chromium niobate (CrNbO4) (space group C2/m, #12), at 600 K
functional: r2SCAN+U
50% thermal conductivity accumulation frequency at 100 nm grain size: 112 cm-1
90% thermal conductivity accumulation frequency at 100 nm grain size: 357 cm-1

MgSiTeO6 (space group P-31c, #163)
functional: DFT-r2SCAN
c_v at 298 K: 0.534 J/(g K)

ZnPdLa3 (space group C2/m, #12)
functional: DFT-r2SCAN
density of states within about 0.2 eV of the Fermi energy: 0.865 states/eV per atom

PuAlAcO6 (space group P312, #149)
functional: DFT-HSE06
computed energy gap: 2.7 eV

Sc3PdGaAl2Ge2 (space group Amm2)
functional: DFT-r2SCAN
electronic density of states at the Fermi level N(E_F): 0.40 per eV per atom

Al3Zn7 (space group C2/m, #12)
functional: DFT-r2SCAN
mean net atomic charge of Zn from Bader analysis: -0.28 e
mean net atomic charge of Al from Bader analysis: 0.64 e

magnesia (MgO), Al on the Mg site next to an O-site vacancy (Al_Mg–V_O)
functional: DFT-HSE06
binding energy (energy cost of separating the pair) for Fermi level at the valence band maximum: -0.76 eV
binding energy (energy cost of separating the pair) for Fermi level in the middle of the gap: -0.46 eV
binding energy (energy cost of separating the pair) for Fermi level at the conduction band minimum: 0.03 eV
binding energy (energy cost of separating the pair) for neutral defects: 0.03 eV

Sc8As4S3 (space group C2/m)
functional: DFT-r2SCAN
electronic density of states at the Fermi level N(E_F): 0.47 per eV per atom

AlSrGe (space group P-6m2, #187)
functional: DFT-r2SCAN
remark: without LO-TO splitting
highest phonon wavenumber at q = 0 (without LO–TO splitting): 359 cm-1

HgZnS2 (space group Pna21)
functional: r2SCAN + spin-orbit coupling
SOC-induced valence-band spin splitting: 0.00 meV
k-linear spin-splitting coefficient of the valence band: 0.07 eV Å
spin-orbit-induced spin splitting in the conduction band: 0.00 meV

InAlTe2 (space group R-3m)
functional: TM
cell volume per atom: 27 Å³/atom

calcite-type aluminum orthoborate
functional: DFT-HSE06
computed energy gap: 8.0 eV